crystal & symmetry & functional & result \\
\hline
monoclinic Ca$_4$Nb$_{25}$O$_{40}$ & P2/m & DFT (r2SCAN) & unit cell volume (Z = 1) 883.2 Å³ \\
LiHg2TlSeS3 & Cm & DFT (PBEsol) & unit cell volume 402.0 Å³; number of atoms in the cell 16 \\
rhombohedral F$_6$GaSb & R$\bar{3}$ & DFT (PBEsol) & unit cell volume (hexagonal axes) 359.1 Å³; number of atoms in the cell 24; volume per atom 14.96 Å³ \\
Sc3Te4 & R3m & r2SCAN+rVV10 & unit cell volume (hexagonal axes, Z = 3) 603.3 Å³ \\